Calculated properties

| Crystal | Symmetry | Case | Theory | Result |
|---|---|---|---|---|
| Be2Zn3SSe4 | R3m | - | DFT-r2SCAN | static permittivity 8.6 |
| tetragonal GaAu₂CaGe | P4/nmm | - | DFT-r2SCAN | permittivity at 633 nm (ε1) -3.8; permittivity at 633 nm (ε2) 14 |
| hexagonal C₃H₃InO₆ | P6₃ | H vacancy defect (VH), 6c site (0.2, 0.7, 0.79) | r2SCAN+rVV10 with HSE06 band edges | transition level above valence band (+1/-1) 3.85 eV; transition level below conduction band (+1/-1) 2.95 eV |
| tetragonal VTlCl₄ | I4₁/amd | - | r2SCAN+U+rVV10 | mean Bader basin volume (Tl) 30.0 Å³; mean Bader basin volume (V) 11.2 Å³; mean Bader basin volume (Cl) 35.3 Å³ |
| orthorhombic Ga₆Mn₆Y | Imm2 | - | DFT-r2SCAN | net moment 0.00 μB/atom |
| tetragonal AlIr₅Mg₂Si₂ | P4/mbm | - | DFT-r2SCAN | interband ε2 (0.5 eV) 67; interband ε2 (0.75 eV) 52; interband ε2 (1 eV) 38; interband ε2 (1.25 eV) 22; interband ε2 (1.5 eV) 16; interband ε2 (2 eV) 13 |
| tetragonal Mg₅Ag | I4/mcm | cell parameters taken from AgCd₅ | DFT-PBEsol | bulk modulus 51 GPa |
| NdZn (111) [Pm-3m]/Ru (10-10) [P6₃/mmc] interface, coincidence cell 2 | - | - | r2SCAN+rVV10 | work of separation 4.00 J/m²; shortest distance across 2.52 Å; contact potential -1.17 eV |